Computed values

[DFT (r2SCAN)] tetragonal intermetallic Sc₅CoNi₄ (P4/mmm): total spin moment = 0.41 μB per formula unit
[DFT (r2SCAN)] trigonal Li₂Mo₆N₉H (P3m1): total spin moment = 0.00 μB per formula unit
[HSE06+D3] KNbB2O6 (Pmn21): total spin moment = 0.00 μB per formula unit
[DFT (r2SCAN)] orthorhombic uranyl oxide (Pnma): total spin moment = 0.00 μB per formula unit
[DFT (r2SCAN)] orthorhombic Hg₂AsF₆ (Cmmm): total spin moment = 0.00 μB per formula unit
[DFT (r2SCAN)] monoclinic potassium platinum oxide (K₄PtO₄) (C2/m): total spin moment = 0.00 μB per formula unit
[vdW-DF3-opt2] trigonal europium cadmium phosphide (EuCd₂P₂) (P3̄m1): total spin moment = 6.99 μB per formula unit
[r²SCAN+rVV10] RbGaC9Te2 (Fmmm): total spin moment = 0.00 μB per formula unit
[DFT (r2SCAN)] trigonal Hf₃HgB₅H (P3̄m1): total spin moment = 0.00 μB per formula unit
[r²SCAN+U] tetragonal rubidium magnesium chromium fluoride (Rb₂MgCrF₆) (I4/mmm) (remark: the magnetic order is undecided): total spin moment = 4.0 μB per formula unit
[r²SCAN+rVV10] tetragonal Sr₃AlO₄F (I4/mcm): total spin moment = 0.00 μB per formula unit
[DFT (r2SCAN)] rhombohedral zirconium oxide (R3̄): total spin moment = 0.00 μB per formula unit
[hybrid DFT (HSE06)] monoclinic Lu₄Zr₂O₇N₂ (C2/m): total spin moment = 0.00 μB per formula unit
[r²SCAN+D4] tetragonal ytterbium vanadate (I4₁/amd): total spin moment = 1.00 μB per formula unit
[B3LYP] rhombohedral CuFeC₂O₆ (R3̄): total spin moment = 5.0 μB per formula unit
[DFT (r2SCAN)] orthorhombic rhodium germanide (Rh₃Ge₂) (Pnma): total spin moment = 0.00 μB per formula unit
[r²SCAN+rVV10] orthorhombic intermetallic SrPd₂Bi (Pmmn): total spin moment = 0.00 μB per formula unit
[r²SCAN+U+rVV10] TlMgMnBr5 (C2/c): total spin moment = 0.00 μB per formula unit
[PBEsol+SOC] hexagonal uranium palladium antimonide (UPdSb) (P6₃/mmc): total spin moment = 2.11 μB per formula unit
[DFT (r2SCAN)] cation-ordered rock-salt trilithium niobate: total spin moment = 0.00 μB per formula unit
[DFT (r2SCAN)] La2BeTiO6 (R-3): total spin moment = 0.00 μB per formula unit
[r²SCAN+rVV10] FePtNi10 (C2/m) (remark: another spin order may be lower): total spin moment = 10.89 μB per formula unit
[DFT (r2SCAN)] tetragonal intermetallic Cr₂Co₃ (I4/mmm) (remark: doubtful; another spin order may be lower): total spin moment = 2.52 μB per formula unit
[DFT (r2SCAN)] hexagonal indium titanium sulfide (InTiS₂) (P6₃/mmc): total spin moment = 0.00 μB per formula unit
[DFT-LDA] orthorhombic strontium manganese oxide (Sr₂Mn₂O₅) (Pbam) (remark: not the ground state): total spin moment = 8.00 μB per formula unit
[hybrid DFT (HSE06)] monoclinic Cu₂ZnSiTeS₃ (Cm): total spin moment = 0.00 μB per formula unit
[PBE+U] Ca2Co3Fe2O10 (P1) (remark: the magnetic order is undecided): total spin moment = 0.00 μB per formula unit
[DFT (r2SCAN)] CoAu2Pd (P4/mmm) (remark: another spin order may be lower): total spin moment = 2.09 μB per formula unit
[DFT (PBEsol)] β-Co2As2O7 (C2/m) (remark: doubtful: it relaxed to a cell whose proportions differ from the given one's by over 8%; other calculations of this phase find no net moment): total spin moment = 6.00 μB per formula unit
[hybrid DFT (HSE06)] scheelite-type barium tungsten oxide (I4₁/a): total spin moment = 0.00 μB per formula unit
[r²SCAN+rVV10] Al2TiS4 (Pmmn) (remark: the magnetic order is undecided): total spin moment = 0.00 μB per formula unit
[DFT (r2SCAN)] orthorhombic sodium beryllium hydride (NaBeH₃) (Pna2₁): total spin moment = 0.00 μB per formula unit